Simulation summary

* Ag2Cu3In (space group P3m1), neutral Cu vacancy (site 3 of 6), 48-atom cell: r²SCAN mean radial displacement of the defect's first coordination shell (positive outward) -0.097 angstrom, maximum host-atom displacement Δr_max 0.713 angstrom